{"compound": "TiTa₃O₆", "space_group": "R3̄", "system": "temperature: 300, grain: 50", "method": "Boltzmann equation in PET-MAD, on a structure that the potential relaxed and DFT didn't", "direction-averaged κL for 50 nm grains at 300 K from the phonon BTE with an MLIP [W/(m K)]": 2.65}